First-principles data

| Formula | Space group | Functional | Total magnetic moment per atom [μ_B/atom] |
|---|---|---|---|
| Rh3Si | P4/mmm | r²SCAN | 0.44 |
| LaN2 | C2/c | HSE06 | 0.00 |
| LaYTa2(PO4)4(SO4)2 | P1 | HSE06 | 0.00 |
| NiMnCr4Se8 | F-43m | mBEEF | 1.31 |